{"formula": "tetragonal ScVO4(101) grown on cubic BaO(100)", "xc": "r2SCAN+rVV10 with HSE06 band edges", "VBO (ScVO4 − BaO) [eV]": -2.85, "CBO (ScVO4 − BaO) [eV]": -1.94}
{"formula": "rhombohedral KYS2(0001) grown on rhombohedral RbLuS2(0001), coincidence cell 3", "xc": "r2SCAN+rVV10 with HSE06 band edges", "VBO (KYS2 − RbLuS2) [eV]": -0.128, "CBO (KYS2 − RbLuS2) [eV]": -0.109}
{"formula": "tetragonal AgAlSe2(101) grown on tetragonal CdGeAs2(101), coincidence cell 2", "xc": "r2SCAN+rVV10 with HSE06 band edges", "remark": "this method missed its lab check", "VBO (AgAlSe2 − CdGeAs2) [eV]": -1.51, "CBO (AgAlSe2 − CdGeAs2) [eV]": 0.35}
{"formula": "orthorhombic Sc2S3(001) grown on orthorhombic Ta3N5(001)", "xc": "r2SCAN+rVV10 with HSE06 band edges", "VBO (Sc2S3 − Ta3N5) [eV]": -0.181, "CBO (Sc2S3 − Ta3N5) [eV]": -0.484}
{"formula": "cubic ZnTe(100) grown on cubic InAs(100), coincidence cell 3", "xc": "r2SCAN+rVV10", "VBO (ZnTe − InAs) [eV]": 0.26}
{"formula": "orthorhombic KAuO2(010) grown on cubic ZnTe(100)", "xc": "r2SCAN+rVV10 with HSE06 band edges", "VBO (KAuO2 − ZnTe) [eV]": -1.93, "CBO (KAuO2 − ZnTe) [eV]": -1.07}
{"formula": "cubic LaAlO3(110) grown on monoclinic Cu2GeSe3(010)", "xc": "r2SCAN+rVV10 with HSE06 band edges", "VBO (LaAlO3 − Cu2GeSe3) [eV]": -3.83, "CBO (LaAlO3 − Cu2GeSe3) [eV]": 0.559}
{"formula": "cubic AlSb(110) grown on cubic La2Zr2O7(110)", "xc": "r2SCAN+rVV10 with HSE06 band edges", "VBO (AlSb − La2Zr2O7) [eV]": 3.15, "CBO (AlSb − La2Zr2O7) [eV]": -0.85}
{"formula": "GaSe(0001) (P6_3/mmc) grown on tetragonal Bi2O2Se(101)", "xc": "r2SCAN+rVV10 with HSE06 band edges", "VBO (GaSe − Bi2O2Se) [eV]": -0.61}
{"formula": "cubic MgO(100) grown on cubic LaP(100)", "xc": "r2SCAN+rVV10 with HSE06 band edges", "VBO (MgO − LaP) [eV]": -3.11, "CBO (MgO − LaP) [eV]": 3.51}
{"formula": "tetragonal Pb2ZrTiO6(100) [perovskite (110)] grown on orthorhombic Ag2SO4(011)", "xc": "r2SCAN+rVV10 with HSE06 band edges", "VBO (Pb2ZrTiO6 − Ag2SO4) [eV]": 0.99}
{"formula": "trigonal Tm2O2S(0001) grown on cubic BaF2(111)", "xc": "r2SCAN+rVV10 with HSE06 band edges", "remark": "4f levels left out", "VBO (Tm2O2S − BaF2) [eV]": 4.42, "CBO (Tm2O2S − BaF2) [eV]": -0.29}